DFT results

1. Be₂SnGeP₄(102) surface (space group #82): r2SCAN specific surface energy 1.08 J m⁻²
2. Co4Rh2O9 (space group P-3c1), (10-14) surface, no spin: r2SCAN specific surface energy 2.22 J m⁻²
3. MAB phase Mn₂AlB₂(010) surface, half a plane of Al termination above Mn: r2SCAN specific surface energy 1.98 J m⁻²
4. YPd₂B₂C(112) surface (space group #139): r2SCAN specific surface energy 1.31 J m⁻²
5. NiSn(BO₃)₂(0001) surface (space group #148): r2SCAN+U specific surface energy 1.16 J m⁻²
6. Se(110) surface (space group #63), 8.7 Å film: PBEsol specific surface energy 0.29 J m⁻² [expt.: Se (P3121): mean surface energy 0.291 J/m² (sessile drop)]
7. Co₄Ir₅(010) surface (space group #71), Co₂Ir termination above 3 Ir: r2SCAN specific surface energy 2.38 J m⁻²
8. BaPd3Sn2 (space group P6mm), (11-21) surface: r2SCAN specific surface energy 0.67 J m⁻²